Calculated properties

According to DFT-r2SCAN, the O 1s core level of GdNbO4 [C2/c] (reference: IrO2, in space group 136) has a binding energy from the valence band top of 527.74 eV, a binding energy shift of -2.26 eV, an initial state part of the shift of -3.58 eV and a screening part of the shift of 1.32 eV.

At the DFT-HSE06 level, the Ge 3d5/2 level in SnMg2GeP4 [I-4] shows a binding energy from the valence band top of 28.97 eV.

According to DFT-HSE06, the O 1s core level of Ta2O5 [C2/m] has a binding energy from the valence band top of 526.98 eV.

At the DFT-r2SCAN level, the Cu 2p level in rhombohedral β-copper(I) thiocyanate (reference: copper, in space group 225) shows a binding energy from the valence band top of 932.87 eV, a binding energy shift of 0.17 eV, an initial state part of the shift of -1.08 eV and a screening part of the shift of 1.25 eV.

According to DFT-HSE06, the Ag 3d5/2 level in orthorhombic silver indium sulfide has a binding energy from the valence band top of 364.68 eV.

At the DFT-HSE06 level, the Ag 3d5/2 level in chalcopyrite silver gallium selenide shows a binding energy from the valence band top of 365.11 eV.

According to DFT-HSE06, the Ga 2p3/2 level in α-gallium oxide [R-3c] has a binding energy from the valence band top of 1111.71 eV.

According to r2SCAN+U, the Fe 2p3/2 level in calcite-type iron borate has a binding energy from the valence band top of 711.46 eV.

At the DFT-HSE06 level, the O 1s level in Zr3HfO8 [I-42m] shows a binding energy from the valence band top of 526.28 eV.

At the DFT-r2SCAN level, the Si 2p level in GeSi7O16 [P3_121] (reference: silicon, in space group 227) shows a binding energy from the valence band top of 99.84 eV, a binding energy shift of 1.05 eV, an initial state part of the shift of -1.62 eV and a screening part of the shift of 2.68 eV.

According to DFT-HSE06, the As 3d5/2 level in ZrCuSiAs-type ZnLaAsO [P4/nmm] has a binding energy from the valence band top of 39.73 eV.

At the DFT-r2SCAN level, the P 2p level in Al3CuP2Se2 [P-4m2] (reference: CoP, in space group 62) shows a binding energy from the valence band top of 128.37 eV, a binding energy shift of -1.13 eV, an initial state part of the shift of -1.94 eV and a screening part of the shift of 0.81 eV.

At the DFT-HSE06 level, the O 1s core level of CuNbO3F [P-1] shows a binding energy from the valence band top of 526.81 eV.

According to DFT-HSE06, the P 2p3/2 level in Ag2SrP4O12 [P4/nbm] has a binding energy from the valence band top of 131.87 eV.

At the DFT-HSE06 level, the Al 2p3/2 core level of AgAlS2 [P3m1] shows a binding energy from the valence band top of 72.77 eV.

At the DFT-r2SCAN level, the Al 2p level in CuAlTe2 (copper aluminum ditelluride) [I-42d] (reference: aluminium, in space group 225) shows a binding energy from the valence band top of 73.75 eV, a binding energy shift of 1.05 eV, an initial state part of the shift of 0.59 eV and a screening part of the shift of 0.46 eV.

According to DFT-r2SCAN, the Sr 3d core level of SrAl12O19 [P63/mmc] (reference: strontium, in space group 225) has a binding energy from the valence band top of 131.26 eV, a binding energy shift of -2.94 eV, an initial state part of the shift of -4.87 eV and a screening part of the shift of 1.93 eV.

According to r2SCAN+U, the V 2p3/2 level in V2MgO4 [I4_1/a] has a binding energy from the valence band top of 514.63 eV.

According to DFT-r2SCAN, the Se 3d level in NbAgCs2Se4 [Fddd] (reference: 2H-NbSe2, in space group 194) has a binding energy from the valence band top of 53.06 eV, a binding energy shift of -0.04 eV, an initial state part of the shift of -0.85 eV and a screening part of the shift of 0.80 eV.

According to DFT-HSE06, the Mo 3d5/2 level in Mo2O3 (molybdenum(III) oxide) [R-3c] has a binding energy from the valence band top of 227.41 eV.

At the DFT-HSE06 level, the O 1s level in Zn4B6O12S [I-43m] shows a binding energy from the valence band top of 527.94 eV.

According to DFT-r2SCAN, the Si 2p core level of ZrSiO4 [I41/amd] (reference: silicon, in space group 227) has a binding energy from the valence band top of 99.11 eV, a binding energy shift of 0.32 eV, an initial state part of the shift of -1.64 eV and a screening part of the shift of 1.96 eV.

According to DFT-r2SCAN, the Ag 3d level in chalcopyrite silver aluminum selenide [I-42d] (reference: silver, in space group 225) has a binding energy from the valence band top of 367.28 eV, a binding energy shift of -1.02 eV, an initial state part of the shift of -2.05 eV and a screening part of the shift of 1.04 eV.